r²SCAN run on Hf2Co2Ir2GaAl (P-4m2) finished: shear modulus G = 84.5 GPa, tensile modulus = 222 GPa, Poisson's ratio (μ) = 0.31, calculated density = 13.4 g/cm³, bulk modulus of elasticity = 197 GPa, universal anisotropy = 0.42
r²SCAN run on CrPdAl2 (P4/mmm) finished: shear modulus G = 40.6 GPa, tensile modulus = 110 GPa, Poisson's ratio (μ) = 0.36, calculated density = 6.14 g/cm³, bulk modulus of elasticity = 130 GPa, universal anisotropy = 40